Crystal & Space group & experiment & Theory & Remark & Result \\
\hline
TaMoSi₂As₂ & P4mm, No. 99 & - & GGA-PBEsol & - & lowest optical phonon frequency at Γ (imaginary shown as negative) 120.2 cm-1 \\
orthorhombic neodymium orthoferrite & - & optical gap 2.06 eV (orthorhombic) & vdW-DF2 & 4f levels left out & calculated band-gap energy 0.60 eV \\